Simulation summary

With MACE-MPA-0 (machine-learned potential), we obtain for Cd2Zn2SSe3 (R3m) a unit cell volume (hexagonal axes) of 621.5 Å³ and a number of formula units Z of 3.
Calculations on W2IrCo (P4/mmm) with r2SCAN yield a unit cell volume (Z = 1) of 56.02 Å³ and a volume per atom of 14.00 Å³.